Simulation summary

| Compound | Space group | System | Method | Remark | Result |
|---|---|---|---|---|---|
| As1 Hg1 In1 Se1 | R3m | neodymium-on-mercury substitution (Nd(Hg)), at the allowed chemical potentials that minimize its formation energy | r2SCAN+rVV10 with HSE06 band edges | - | ΔH_f (E_F = E_VBM + E_g/2) 1.19 eV |
| InGa3Al2As6 | Cm | - | PBEsol+D3 | doubtful: it includes the strain energy of another functional's geometry | enthalpy of formation -0.34 eV atom⁻¹ |